Calculated properties

Compound, Space group, System, lab value, Theory, Remark, Result
rhombohedral TlYS2, "R-3m, no. 166", -, -, PET-OMAD-S (machine-learned potential), -, softest optical mode frequency at q = 0 (negative if unstable) 48.36 cm^-1; mean linear expansion coefficient α at 300 K 22.28 10⁻⁶/K; basal-plane linear expansion coefficient α⊥ at 300 K 7.772 10⁻⁶/K; c-axis coefficient of thermal expansion (CTE) at 300 K 51.28 10⁻⁶/K; Grüneisen constant γ at 300 K 2.127; molar heat capacity at constant pressure and 300 K 98.60 J/(mol K)
cubic sodium iodide (NaI), "Fm-3m, no. 225", external pressure of 1.5 GPa, "NaI (Fm-3m) at ambient pressure: Grüneisen parameter 1.71 (283 K), heat capacity 54 J/(mol K) (323 K), standard entropy 98.5 J/(mol K) (298 K); NaI (NaCl type, Fm-3m) at ambient pressure: linear thermal expansion coefficient 47 10⁻⁶/K", DFT (PBEsol), -, mean linear expansion coefficient α at 300 K 28.58 10⁻⁶/K; Grüneisen constant γ at 300 K 1.578; molar heat capacity at constant pressure and 300 K 50.60 J/(mol K); entropy at 298.15 K 91.42 J/(mol K)
tetragonal Zn4SeTe3, "P-4m2, no. 115", -, -, PET-OMAD-S (machine-learned potential), -, softest optical mode frequency at q = 0 (negative if unstable) 46.71 cm^-1; mean linear expansion coefficient α at 300 K 10.56 10⁻⁶/K; Grüneisen constant γ at 300 K 1.083; molar heat capacity at constant pressure and 300 K 193.68 J/(mol K); entropy at 298.15 K 319.84 J/(mol K)
orthorhombic caesium lead bromide (CsPbBr3), "Pnma, no. 62", -, -, "a learned potential, harmonic, on a structure that the potential relaxed and DFT didn't", -, upper edge divided by lower edge of the lowest-frequency gap in the phonon spectrum computed with a machine-learning force field (1 without a gap) 1; ZPE (MLIP) 13.2 meV atom⁻¹; harmonic lattice entropy at 298 K from ML force field phonons 281.0 J/(mol K)
tetragonal Li2ZnCdAs2, "P-4m2, no. 115", -, -, PET-OMAD-S (machine-learned potential), -, mean linear expansion coefficient α at 300 K 18.90 10⁻⁶/K; Grüneisen constant γ at 300 K 1.489; molar heat capacity at constant pressure and 300 K 141.66 J/(mol K); entropy at 298.15 K 194.94 J/(mol K)
wurtzite magnesium telluride (MgTe), -, -, "standard entropy 74.5 J/(mol K) (hexagonal, 298 K)", PET-OMAD-S (machine-learned potential), -, entropy at 298.15 K 78.30 J/(mol K)
cubic Ca3NGe, "Pm-3m, no. 221", -, -, DFT (PBEsol), -, softest optical mode frequency at q = 0 (negative if unstable) 117.2 cm^-1; mean linear expansion coefficient α at 300 K 12.38 10⁻⁶/K; Grüneisen constant γ at 300 K 1.245; molar heat capacity at constant pressure and 300 K 117.75 J/(mol K); entropy at 298.15 K 159.10 J/(mol K)
half-Heusler MgCuBi, -, -, -, PET-OMAD-S (machine-learned potential), -, softest optical mode frequency at q = 0 (negative if unstable) 138.9 cm^-1; mean linear expansion coefficient α at 300 K 21.31 10⁻⁶/K; Grüneisen constant γ at 300 K 2.006; molar heat capacity at constant pressure and 300 K 74.64 J/(mol K); entropy at 298.15 K 116.67 J/(mol K)
tetragonal Mg2Rh5ZnB2, "P4/mbm, no. 127", -, -, "PBEsol, quasi-harmonic to first order, at constant pressure, with the electrons' part, if any", -, molar heat capacity Cp at 300 K using the PBEsol functional 222 J/(mol K)
hexagonal tungsten monoboride (WB), "P-6m2, no. 187", -, "WB (I41/amd): linear thermal expansion coefficient 6.9 10⁻⁶/K (293 to 2478 K, approximate), heat capacity 33.52 J/(mol K) (298.16 K); WB (tetragonal, I41/amd): standard entropy 33.1 J/(mol K) (298 K)", DFT (PBEsol), -, softest optical mode frequency at q = 0 (negative if unstable) 432.5 cm^-1; mean linear expansion coefficient α at 300 K 5.423 10⁻⁶/K; Grüneisen constant γ at 300 K 1.658; molar heat capacity at constant pressure and 300 K 41.10 J/(mol K); entropy at 298.15 K 49.68 J/(mol K)
rhombohedral GeSi3, "R3m, no. 160", -, -, PET-OMAD-S (machine-learned potential), -, entropy at 298.15 K 91.08 J/(mol K)
hexagonal SrAuSb, "P6_3/mmc, no. 194", -, -, DFT (PBEsol), -, softest optical mode frequency at q = 0 (negative if unstable) 23.27 cm^-1; mean linear expansion coefficient α at 300 K 14.65 10⁻⁶/K; basal-plane linear expansion coefficient α⊥ at 300 K 11.61 10⁻⁶/K; c-axis coefficient of thermal expansion (CTE) at 300 K 20.72 10⁻⁶/K; Grüneisen constant γ at 300 K 1.429; molar heat capacity at constant pressure and 300 K 74.67 J/(mol K)
monoclinic Ba2B7O8N3, "C2, no. 5", -, -, "PET-MAD, harmonic (on a structure that the potential relaxed and DFT didn't)", -, upper edge divided by lower edge of the lowest-frequency gap in the phonon spectrum computed with a machine-learning force field (1 without a gap) 1.03; ZPE (MLIP) 116.1 meV atom⁻¹; harmonic lattice entropy at 298 K from ML force field phonons 308 J/(mol K); harmonic vibrational heat capacity at T = 298 K using a machine-learning force field (MLFF) 276 J/(mol K)
ZnCdS2, P-4m2, -, -, DFT-LDA, -, mean linear expansion coefficient α at 300 K 4.697 10⁻⁶/K; Grüneisen constant γ at 300 K 0.605; molar heat capacity at constant pressure and 300 K 91.04 J/(mol K); entropy at 298.15 K 128.52 J/(mol K)
cubic potassium hydride (KH), "Fm-3m, no. 225", -, "linear thermal expansion coefficient 36 10⁻⁶/K (300 to 673 K), heat capacity 37.91 J/(mol K)", DFT (PBEsol), doubtful, mean linear expansion coefficient α at 300 K 36.29 10⁻⁶/K; Grüneisen constant γ at 300 K 1.134; molar heat capacity at constant pressure and 300 K 39.18 J/(mol K); entropy at 298.15 K 50.34 J/(mol K)
La2Be2O5, C2/c, -, -, "PBEsol, harmonic, at constant volume", -, "constant-volume heat capacity at 298 K (PBEsol, harmonic approximation) 161.1 J/(mol K)"
antifluorite sodium monoxide (Na2O), -, external pressure of 7.5 GPa, "Na2O (C1 type, Fm-3m) at ambient pressure: heat capacity 68.2 J/(mol K) (298 K); Na2O (Fm-3m) at ambient pressure: standard entropy 72.8 J/(mol K) (298 K)", PET-OMAD-S (machine-learned potential), -, softest optical mode frequency at q = 0 (negative if unstable) 278.4 cm^-1; mean linear expansion coefficient α at 300 K 18.44 10⁻⁶/K; Grüneisen constant γ at 300 K 1.524; molar heat capacity at constant pressure and 300 K 65.85 J/(mol K); entropy at 298.15 K 65.22 J/(mol K)
tetragonal calcium pernitride (CaN2), "I4/mmm, no. 139", -, -, "PBEsol, harmonic", -, upper bound over lower bound of the lowest phononic bandgap from DFT-PBEsol (taken as 1 without a gap) 3.41; harmonic ZPVE at the GGA-PBEsol level 70.6 meV atom⁻¹; phonon entropy at 298 K calculated with the PBEsol functional 63.0 J/(mol K)
rhombohedral Zr2TiB6, "R-3m, no. 166", -, -, DFT (PBEsol), -, mean linear expansion coefficient α at 300 K 4.732 10⁻⁶/K; Grüneisen constant γ at 300 K 1.320; molar heat capacity at constant pressure and 300 K 141.48 J/(mol K); entropy at 298.15 K 99.00 J/(mol K)
Ag, Fm-3m, -, "linear thermal expansion coefficient 20 10⁻⁶/K (273 to 373 K), Grüneisen parameter 2.4 (close-packed), heat capacity 25.3 J/(mol K) (bulk), standard entropy 10.2 cal/(mol K) (298 K, heat capacity integration)", DFT (PBEsol), -, mean linear expansion coefficient α at 300 K 16.66 10⁻⁶/K; Grüneisen constant γ at 300 K 2.442; molar heat capacity at constant pressure and 300 K 25.31 J/(mol K); entropy at 298.15 K 41.20 J/(mol K)
Y3Ni3C2, P-4m2, -, -, "PBEsol, quasi-harmonic to first order, at constant pressure, with the electrons' part, if any", -, molar heat capacity Cp at 300 K using the PBEsol functional 172.8 J/(mol K)
NaCl-type hafnium monoboride (HfB), -, -, -, DFT (PBE), -, mean linear expansion coefficient α at 300 K 6.294 10⁻⁶/K; Grüneisen constant γ at 300 K 1.347; molar heat capacity at constant pressure and 300 K 41.58 J/(mol K); entropy at 298.15 K 48.06 J/(mol K)
tetragonal PaTc2, "I4_1/amd, no. 141", -, -, "PET-OMat, quasi-harmonic to first order, at constant pressure (on a structure that the potential relaxed and DFT didn't)", -, molar heat capacity Cp at 300 K using a machine-learning force field 72.3 J/(mol K)
rock-salt TiN, Fm-3m, -, heat capacity 36.2 J/(mol K), "PBEsol, harmonic, at constant volume", -, "constant-volume heat capacity at 298 K (PBEsol, harmonic approximation) 36.4 J/(mol K)"